Simulation summary

formula; space group; method; remark; result
Y2MnSbO7; Imma, orthorhombic; HSE06; -; "ε_inf 4.24; RI 2.06; refractive index anisotropy (Δn) 0.156; sub-gap reflectivity R 0.120; electronic part of the polarisability (α_el) 16.6 Å³ per formula unit"
HgCdTe2; P3m1, trigonal; HSE06; -; "ε_inf 8.95; RI 2.99; refractive index anisotropy (Δn) 0.050; sub-gap reflectivity R 0.249; electronic part of the polarisability (α_el) 24.1 Å³ per formula unit"
Zn2GeF6; P-31m, trigonal; r2SCAN; has imaginary modes; "ε_inf 2.88; RI 1.70; refractive index anisotropy (Δn) 0.000; sub-gap reflectivity R 0.067; electronic part of the polarisability (α_el) 10.6 Å³ per formula unit; max. polar LO freq. 458 cm^-1"
strontium cobalt tungstate (Sr2CoWO6); C2/m, monoclinic; r2SCAN+U and HSE06; -; "ε_inf 4.39; ionic part of the relative permittivity 16.8; RI 2.09; refractive index anisotropy (Δn) 0.013; sub-gap reflectivity R 0.125; electronic part of the polarisability (α_el) 15.8 Å³ per formula unit"
yttrium oxide carbodiimide (Y2O2(CN2)); P-3m1, trigonal; r2SCAN; -; "ε_inf 3.80; ionic part of the relative permittivity 7.16; RI 1.95; refractive index anisotropy (Δn) 0.281; sub-gap reflectivity R 0.103; electronic part of the polarisability (α_el) 11.2 Å³ per formula unit"
TmWO4Cl; P-1, triclinic; r2SCAN; -; "ε_inf 3.40; ionic part of the relative permittivity 4.95; RI 1.84; refractive index anisotropy (Δn) 0.066; sub-gap reflectivity R 0.088; electronic part of the polarisability (α_el) 12.5 Å³ per formula unit"
Ba3MnGe2O8; P-3m1, trigonal; HSE06; -; "ε_inf 3.48; RI 1.87; refractive index anisotropy (Δn) 0.062; sub-gap reflectivity R 0.091; electronic part of the polarisability (α_el) 23.3 Å³ per formula unit"
GaCr5S8; Cm; r2SCAN and HSE06; has imaginary modes; "ε_inf 8.86; RI 2.98; refractive index anisotropy (Δn) 0.280; sub-gap reflectivity R 0.247; electronic part of the polarisability (α_el) 44.3 Å³ per formula unit; max. polar LO freq. 397 cm^-1"
TlCu(SO4)(OH); P2_1/m, monoclinic; HSE06; -; "ε_inf 3.30; RI 1.82; refractive index anisotropy (Δn) 0.089; sub-gap reflectivity R 0.084; electronic part of the polarisability (α_el) 11.7 Å³ per formula unit"
Ba4BiSbO; I4mm, tetragonal; HSE06; -; "ε_inf 8.07; RI 2.84; refractive index anisotropy (Δn) 0.086; sub-gap reflectivity R 0.230; electronic part of the polarisability (α_el) 43.0 Å³ per formula unit"
Sr3(BO3)P; P63/mmc; r2SCAN; -; "ε_inf 4.39; ionic part of the relative permittivity 7.48; RI 2.09; refractive index anisotropy (Δn) 0.085; sub-gap reflectivity R 0.125; electronic part of the polarisability (α_el) 19.3 Å³ per formula unit"
ZnHf(SO4)3; R3c; r2SCAN; has imaginary modes; "ε_inf 2.58; RI 1.61; refractive index anisotropy (Δn) 0.016; sub-gap reflectivity R 0.054; electronic part of the polarisability (α_el) 20.5 Å³ per formula unit; max. polar LO freq. 1326 cm^-1"
high-temperature monoclinic bismuth orthophosphate; -; r2SCAN; -; "ε_inf 3.79; ionic part of the relative permittivity 18.7; RI 1.95; refractive index anisotropy (Δn) 0.118; sub-gap reflectivity R 0.103; electronic part of the polarisability (α_el) 9.38 Å³ per formula unit"
ordered Ga0.6Al0.4As; C2, monoclinic; HSEsol; -; "ε_inf 9.65; minimum optical phonon frequency at q = 0 96 cm^-1; highest phonon frequency at Γ with the non-analytical term correction 383 cm^-1"
magnesium telluride (MgTe); Fm-3m, cubic; HSE06; -; "ε_inf 7.69; RI 2.77; refractive index anisotropy (Δn) 0.000; sub-gap reflectivity R 0.221; electronic part of the polarisability (α_el) 8.57 Å³ per formula unit"
calcium dioxide (CaO2); I4/mmm, tetragonal; r2SCANh; -; "ε_inf 3.07; minimum optical phonon frequency at q = 0 -59 cm^-1; highest phonon frequency at Γ with the non-analytical term correction 954 cm^-1"
In(SeO4)F; C2/m, monoclinic; r2SCAN; has imaginary modes; "ε_inf 2.78; RI 1.67; refractive index anisotropy (Δn) 0.066; sub-gap reflectivity R 0.063; electronic part of the polarisability (α_el) 9.33 Å³ per formula unit; max. polar LO freq. 986 cm^-1"
K2HoF5; Pnma, orthorhombic; r2SCAN0; -; "ε_inf 2.02; minimum optical phonon frequency at q = 0 55 cm^-1; highest phonon frequency at Γ with the non-analytical term correction 469 cm^-1"